According to DFT-PBEsol, FrRbSe4 (C2/m) has a mean distance from Se to its nearest neighbour of 2.362 Å.